DFT results

When elpasolite Cs₂NaBiF₆ (element: F) is calculated with PBEsol, harmonic, at constant volume, the harmonic heat capacity at 298 K by PBEsol is 234 J/(mol K).